crystal, space group, theory, result
Ta2FeIr3, Cmmm, DFT-PBEsol, unit cell volume (Z = 2) 173.0 Å³
InZr2SiN5, Pnma, DFT-r2SCAN, volume of the unit cell 448.6 Å³; number of atoms in the cell 36
CrCuSi2Te6, R3, r2SCAN+D3(BJ), unit cell volume (hexagonal axes) 807.8 Å³; number of atoms in the cell 30
Y3TiN4, Pm-3m, PET-OMAD-S (machine-learned potential), unit cell volume 104.6 Å³; number of atoms in the cell 8
Sr5Bi2OSe, P4/mmm, MACE-MPA-0 (machine-learned potential), cell volume (9 atoms) 291.8 Å³; volume per atom 32.43 Å³
Li6BiSb, P4/mmm, DFT-PBEsol, unit cell volume 141.6 Å³; number of formula units Z 1
Al31Bi2Sb15As16, P1, HSEsol, unit cell volume (Z = 1) 1649 Å³
hexagonal GaTe, P63/mmc, DFT (LDA), cell volume 229.5 Å³; number of formula units Z 4; volume per atom 28.69 Å³